Calculated properties

Formula & Symmetry & System & Method & Remark & Result \\
\hline
Na2CoCl4 & Pnma & - & r2SCAN+U & without LO-TO splitting & top zone-centre optical mode 321 1/cm \\
LaAsO3 & P21/m & at 300 K & DFT (r2SCAN) & - & median phonon mean free path for heat conduction 4.9 nm; median group velocity v_g of the heat carriers 2.6 km s⁻¹; median relaxation time of heat-carrying phonons 2.0 ps \\
C10H7Cl2NO3S & P-1 & - & DFT-LDA & doubtful: it includes the strain energy of another functional's geometry & ΔH_f -0.3 eV per atom \\
BaAgNbS₄ & #11 & - & r2SCAN+rVV10 & - & ΔE_hull 64 meV/atom; cohesion energy 4.75 eV per atom; calculated density 4.33 g cm⁻³ \\
LaAlTe2 & Pm & - & r2SCAN + spin-orbit coupling & The undoped crystal's own electrons and holes change the coefficient by 10 μV/K or more up to 10¹⁸ per cm³ at 600 K and up to 10¹⁹ at 900 K, and the second set's often at heavier doping and lower temperature too. Those values hang on the gap, and on giving electrons and holes the same relaxation time. r2SCAN usually makes a gap too narrow. HSE06 gives these bands a gap of 0.56 eV & σ/τ (undoped, 300 K) 0.00016 ×10¹⁸ per Ω m s; σ/τ (undoped, 600 K) 0.046 ×10¹⁸ per Ω m s; σ/τ (undoped, 900 K) 0.42 ×10¹⁸ per Ω m s \\
InGeF₅ & #71 & - & DFT (r2SCAN) & - & minimum In–F interatomic distance 2.05 angstrom; minimum Ge–F interatomic distance 2.07 angstrom \\
AlHf₄S₈ & #216 & - & r2SCAN+rVV10 & - & mean atomic volume 21 Å³/atom \\
SrCuCrS₃ & #11 & - & DFT (r2SCAN) & - & root-mean-square displacement of Sr along one axis at 298 K 0.098 angstrom; root-mean-square displacement of Cu along one axis at 298 K 0.111 angstrom; root-mean-square displacement of Cr along one axis at 298 K 0.077 angstrom; root-mean-square displacement of S along one axis at 298 K 0.085 angstrom \\
FeNi2Pt6 & P42/mnm & - & DFT (r2SCAN) & - & net magnetization 0.66 T; P(E_F) -34 % \\
FePd2 & I4/mmm & - & DFT (r2SCAN) & - & second-order elastic constant C11 276 GPa; second-order elastic constant C12 106 GPa; second-order elastic constant C13 149 GPa; second-order elastic constant C33 237 GPa; second-order elastic constant C44 86.2 GPa; second-order elastic constant C66 35.0 GPa \\
AgSn₂SeS₃ & #166 & - & r2SCAN+rVV10 & - & Ag 4d orbital occupancy per atom 9.8; silver 4d band centre (filled states only, Fermi level at zero) -4.35 eV; Sn 5s orbital occupancy per atom 1.4; tin 5s band centre (filled states only, Fermi level at zero) -7.97 eV; Sn 5p orbital occupancy per atom 1.9; Se 4p orbital occupancy per atom 4.5 \\
CaIn6Te10 & C2 & - & r2SCAN+rVV10 & - & mean energy of the filled tellurium 5p states measured from the valence band edge -2.13 eV \\